Formula  Space group  Case  Method  Result
Zr4IrZn  I422  -  r2SCAN  interband ε2 at 0.5 eV 163; interband ε2 at 0.75 eV 81; interband ε2 at 1 eV 53; interband ε2 at 1.25 eV 36; interband ε2 at 1.5 eV 27; interband ε2 at 2 eV 19
Na2Mg(CO3)2  R-3  -  MS2  formation energy per atom -1.91 eV/atom
Rh2InPb3  Fmm2  (001) surface, sites: 2  RPA, on RPBE's structures  RPA adsorption energy of CO -0.88 eV
Ba2AlCrTe5  Cmc21  -  r2SCAN+rVV10  nearest-neighbour Al–Te distance 2.55 Å; nearest-neighbour Cr–Te distance 2.76 Å; nearest-neighbour Ba–Te distance 3.41 Å